Computed values

Calculations on Au2Na (Fd-3m) with PET-MAD-S 1.6 (machine-learned potential) yield a unit cell volume of 487.0 Å³, a number of atoms in the cell of 24 and a volume per atom of 20.29 Å³.

With r²SCAN+rVV10, we obtain for AgTe5 (Cmcm) a unit cell volume (Z = 4) of 707.3 Å³.

Calculations on Mg5Zn2O7 (C2/m) with r²SCAN yield a unit cell volume (Z = 2) of 263.7 Å³ and a volume per atom of 9.416 Å³.

Calculations on ordered Mg0.4Zn0.6O (I-4m2, no. 119) with rigid-ion Morse (force field) yield a unit cell volume of 236.8 Å³ and a number of atoms in the cell of 20.

Calculations on Cu2CdSiTe4 (Fmm2) with r²SCAN yield a unit cell volume (Z = 4) of 896.5 Å³.

Calculations on Zn2Ni3F12 (R-3, no. 148) with r²SCAN+U yield a unit cell volume (hexagonal axes, 51 atoms) of 571.2 Å³ and a volume per atom of 11.20 Å³.

Calculations on VO (R3m, no. 160) with r²SCAN+U yield a unit cell volume (hexagonal axes, Z = 21) of 424.6 Å³ and a volume per atom of 10.11 Å³.

With GGA-PBE, we obtain for ZrIrGe (Pnma, no. 62) a unit cell volume of 204.2 Å³ and a number of atoms in the cell of 12.

Calculations on ZrNi2In (P63/mmc, no. 194) with r²SCAN yield a unit cell volume of 127.2 Å³ and a number of formula units Z of 2.

With revTPSS, we obtain for zinc-blende GaAs (F-43m) a unit cell volume (Z = 4) of 182.4 Å³.

With r²SCAN, we obtain for VAlB (Cmcm, no. 63) a unit cell volume of 130.0 Å³ and a number of atoms in the cell of 12.

Calculations on PdO2 (P42/mnm) with PW91 yield a unit cell volume (Z = 2) of 66.84 Å³ and a volume per atom of 11.14 Å³.

Calculations on As4Se7 (P-1, no. 2) with rVV10 yield a unit cell volume of 606.6 Å³, a number of formula units Z of 2 and a volume per atom of 27.57 Å³.

With PET-OMat-S (machine-learned potential), we obtain for HfTa (P4/mmm, no. 123) (remark: doubtful: it relaxed to a cell whose proportions differ from the given one's by over 8%) a unit cell volume (2 atoms) of 40.98 Å³.

Calculations on InTi4N5 (C2, no. 5) with r²SCAN yield a unit cell volume (120 atoms) of 1352 Å³.

With rev-vdW-DF2, we obtain for SbB3N4 (Pm) a unit cell volume (Z = 1) of 76.26 Å³ and a volume per atom of 9.532 Å³.

Calculations on SO3Cl2 (P21, no. 4) with rev-vdW-DF2 yield a unit cell volume (Z = 2) of 244.2 Å³ and a volume per atom of 20.35 Å³.

Calculations on WRhO4 (Cmmm, no. 65) with GGA-PBEsol yield a unit cell volume of 129.3 Å³ and a number of atoms in the cell of 12.

Calculations on Ba4Pb3O10 (I4/mmm) with MACE-MPA-0 (machine-learned potential) yield a unit cell volume of 588.3 Å³, a number of formula units Z of 2 and a volume per atom of 17.30 Å³.

With vdW-DF-cx, we obtain for HCoO2 (Cmc21, no. 36) a unit cell volume (Z = 4) of 123.7 Å³ and a volume per atom of 7.732 Å³.

With GGA-PBEsol, we obtain for Sn3S2Se (Fmmm, no. 69) a unit cell volume of 589.2 Å³ and a number of formula units Z of 4.

Calculations on MgAl4As4Se (R3m, no. 160) with GGA-PBEsol yield a unit cell volume (hexagonal axes) of 703.3 Å³ and a number of formula units Z of 3.

With r²SCAN+rVV10, we obtain for Sc5Os2In4 (Pbam, no. 55) a unit cell volume of 447.3 Å³ and a number of formula units Z of 2.

Calculations on ZrHf2Al4 (I4/mmm, no. 139) with GGA-PBEsol yield a unit cell volume of 262.2 Å³, a number of formula units Z of 2 and a volume per atom of 18.73 Å³.